{"compound": "RuSc2Mg", "space_group": "P4/mmm", "system": "at the lattice parameters of MgSc2Zr", "method": "PBEsol", "remark": "without LO-TO splitting", "ω_max(Γ) [1/cm]": 264}
{"compound": "barium nonahydridorhenate", "space_group": "P63/mmc", "method": "r2SCAN shifted to the HSE06 gap", "n(E ⊥ c) at 589 nm": 1.94, "c-axis refractive index at 589 nm": 2.00}
{"compound": "UScRb2Se4", "space_group": "P2/m", "method": "r2SCAN+rVV10", "average Bader volume per Rb atom [Å3]": 28.0, "average Bader volume per Sc atom [Å3]": 11.5, "average Bader volume per U atom [Å3]": 22.4, "average Bader volume per Se atom [Å3]": 36.7}
{"compound": "zirconium triselenide", "space_group": "P21/m", "method": "r2SCAN+SOC", "remark": "The undoped crystal's own electrons and holes change the coefficient by 10 μV/K or more up to 10¹⁸ per cm³ at 600 K and up to 10¹⁹ at 900 K, and the second set's often at heavier doping and lower temperature too. Those values, of which some even have their sign reversed, hang on the gap, and on giving electrons and holes the same relaxation time. r2SCAN usually makes a gap too narrow. HSE06 gives these bands a gap of 0.93 eV", "σ3/τ (undoped, 300 K) [×10¹⁸ per Ω m s]": 1.5e-05, "σ3/τ (undoped, 600 K) [×10¹⁸ per Ω m s]": 0.0066, "σ3/τ (undoped, 900 K) [×10¹⁸ per Ω m s]": 0.056}
{"compound": "Sn3Au5Sr2", "space_group": "Ibam", "method": "r2SCAN", "Drude plasma energy ħΩ_p [eV]": 3.42, "Fermi velocity vF (rms) [×10⁵ m/s]": 5.55, "ρ0λ product [×10⁻¹⁶ Ω m²]": 24.8, "lowest free-carrier plasma energy [eV]": 3.15, "max. plasma freq. [eV]": 3.77, "ρλ along the most favorable axis [×10⁻¹⁶ Ω m²]": 19.8}
{"compound": "antiperovskite manganese copper nitride", "space_group": "Pm-3m", "method": "AM05", "remark": "not the ground state", "calculated bandgap energy [eV]": 0.00}
{"compound": "SnMgTeO6", "space_group": "P321", "system": "p-type conduction", "method": "r2SCAN+SOC", "remark": "The holes are so heavy that they may hop rather than move in bands, which the calculation assumes", "thermopower at 300 K for a doping level of 1e+18 cm⁻³ [μV K⁻¹]": 813, "thermopower at 300 K for a doping level of 1e+19 cm⁻³ [μV K⁻¹]": 615, "thermopower at 300 K for a doping level of 1e+20 cm⁻³ [μV K⁻¹]": 416, "thermopower at 300 K for a doping level of 1e+21 cm⁻³ [μV K⁻¹]": 214}
{"compound": "tetragonal spinel Rh2CuO4", "method": "r2SCAN", "copper phonon band centre [1/cm]": 139, "rhodium phonon band centre [1/cm]": 247, "oxygen phonon band centre [1/cm]": 472}
{"compound": "Y3GeO7", "space_group": "C2221", "method": "r2SCAN", "ΔEf [eV/atom]": -3.10}
{"compound": "fluorite calcium fluoride", "system": "O substitutional on F next to a F monovacancy (O_{F}–V_{F})", "method": "PBE0", "charge-state transition level (0/1+) referenced to the VBM [eV]": 4.12, "charge-state transition level (1-/0) referenced to the VBM [eV]": 8.66, "charge-state transition level (2-/1-) referenced to the VBM [eV]": 9.61}
{"compound": "ReNb7Ta7IrO40", "space_group": "P1", "system": "(-112) facet", "method": "r2SCAN", "γ_surf [J m⁻²]": 0.86}
{"compound": "La3Mg2Au2Si4", "space_group": "Immm", "method": "r2SCAN", "La 5d projected DOS at the Fermi level (states/eV per La atom)": 0.91, "La 4f projected DOS at the Fermi level (states/eV per La atom)": 0.059, "Au 5d projected DOS at the Fermi level (states/eV per Au atom)": 0.091, "Si 3p projected DOS at the Fermi level (states/eV per Si atom)": 0.14}
{"compound": "Cr2Nb4Si5", "space_group": "Ibam", "method": "r2SCAN", "C44 [GPa]": 113, "C55 [GPa]": 109, "C66 [GPa]": 116}
{"compound": "NaAl(CO3)(OH)2", "space_group": "Imma", "method": "r2SCAN shifted to the HSE06 gap", "direct optical absorption onset E_onset at 1 μm⁻¹ [eV]": 7.84, "calculated absorption onset energy minus bandgap [eV]": 0.78, "direct optical absorption onset E_onset at 10 μm⁻¹ [eV]": 8.04, "α_direct at λ = 589 nm [per μm]": 0.00, "ideal PCE at 0.5 μm absorber thickness (direct transitions only) [%]": 0.0}
{"compound": "MoMnTa8", "space_group": "P-1", "method": "optB88-vdW", "DOS near EF (about ±0.2 eV) [states/eV per atom]": 0.923}
{"compound": "1L-MgAl2Se4/1L-GeS", "method": "HSE06 with r2SCAN's spin-orbit shift", "calculated Eg(GeS) [eV]": 2.380, "calculated Eg(MgAl2Se4) [eV]": 2.101}
{"compound": "MgZnS2", "space_group": "Pna21", "system": "at 300 K", "method": "r2SCAN", "wavenumber below which vibrational modes carry 50% of the heat current [1/cm]": 46, "wavenumber below which vibrational modes carry 90% of the heat current [1/cm]": 118}
{"compound": "Mn3Pd2", "space_group": "P4/mmm", "method": "PBEsol", "remark": "not the ground state; doubtful", "theoretical density [g/cm³]": 9.204, "average nearest-neighbor distance [Å]": 2.604, "lattice parameter a [Å]": 2.846, "length of lattice vector c [Å]": 16.82, "average distance from the Pd site to the atoms in its nearest-neighbour shell [Å]": 2.772}
{"compound": "Sr5Sb3Br", "space_group": "P63/mcm", "method": "r2SCAN+rVV10", "average Bader volume per Sr atom [Å3]": 21.2, "average Bader volume per Sb atom [Å3]": 54.0, "average Bader volume per Br atom [Å3]": 32.5}
{"compound": "Ag2MgGeS4", "space_group": "Pmn21", "method": "HSE06", "calculated bandgap energy [eV]": 2.21}
{"compound": "AlNiCoNb", "space_group": "F-43m", "system": "+2% [111] uniaxial strain, lateral dimensions fixed", "method": "r2SCAN", "remark": "without LO-TO splitting", "ω_max(Γ) [1/cm]": 306}
{"compound": "Pd4Sr2GeSi3", "space_group": "P-4m2", "method": "r2SCAN", "remark": "metallic, and in good metals electrons carry most of the heat", "ratio of bulk to shear moduli (K/G)": 2.57, "compressional wave velocity [km/s]": 4.80, "shear wave velocity [km/s]": 2.43, "average sound velocity [km/s]": 2.72, "Debye characteristic temperature [K]": 305, "minimum lattice thermal conductivity [W/m·K]": 0.76}
{"compound": "fluorite-type NiSi2(110) on an orthorhombic Ca2Ga2O5(010) substrate", "method": "r2SCAN+rVV10", "closest atomic contact across the interface [Å]": 1.69, "interfacial dipole [eV]": 0.396}
{"compound": "hexagonal cadmium sulphide", "system": "Ge substitutional on S (Ge_{S}), 1 in every 24 substituted", "method": "r2SCAN", "total spin moment per cell [μB]": 2, "maximum atom-resolved spin moment [μB]": 0.565}
{"compound": "GaZn2CuS4", "space_group": "I-42m", "system": "(101) facet, outermost layer a half layer of Cu, subsurface S, from the bulk band edges", "method": "HSE06", "surface EA [eV]": 3.54}
{"compound": "Sr3CaHf4O12", "space_group": "Pm", "method": "HSE06", "high-frequency dielectric constant": 3.87, "index of refraction (n)": 1.97, "birefringence magnitude": 0.010, "below-bandgap Fresnel reflectance": 0.106, "electronic polarizability αe [Å³ per formula unit]": 31.3}
{"compound": "Ta4W2Al3C3", "space_group": "C2/c", "method": "r2SCAN", "ΔEf [eV/atom]": -0.41}
{"compound": "AlCaAs", "space_group": "I4/mmm", "method": "PBEsol", "remark": "doubtful: the cell is unstable against strain in DFT", "elastic modulus C11 [GPa]": 76.48, "elastic modulus C12 [GPa]": 64.58, "elastic modulus C13 [GPa]": 27.19, "elastic modulus C33 [GPa]": 108.5, "elastic modulus C44 [GPa]": 31.60}
{"compound": "ThLaN2I", "space_group": "P21/m", "method": "MACE-MPA-0 (machine-learned potential)", "arithmetic mean of the Voigt and Reuss shear moduli [GPa]": 22.81, "modulus of elasticity (Hill average) [GPa]": 54.77, "isotropic Poisson ratio (VRH)": 0.201, "longitudinal wave speed cL in a polycrystal [km/s]": 3.037, "polycrystalline transverse sound velocity [km/s]": 1.859, "Debye temperature derived from elastic moduli [K]": 205.1}
{"compound": "TcKAs", "space_group": "P4/nmm", "method": "HSE06", "calculated bandgap energy [eV]": 0.00}
{"compound": "RuNiScP2", "space_group": "I-4m2", "method": "r2SCAN", "magnitude of e²qQ/h at the Ni site [MHz]": 0.527, "highest pure quadrupole resonance frequency of nickel [MHz]": 0.264, "principal EFG component Vzz at the Ru site [×10²¹ V/m²]": -0.44, "ruthenium electric field gradient (EFG) asymmetry parameter": 0.00, "magnitude of e²qQ/h at the Ru site [MHz]": 4.92, "highest pure quadrupole resonance frequency of ruthenium [MHz]": 1.48}
{"compound": "IrRuFeTi", "space_group": "F-43m", "method": "r2SCAN", "d ln M/d ln V": 0.36, "hydrostatic bulk modulus [GPa]": 240}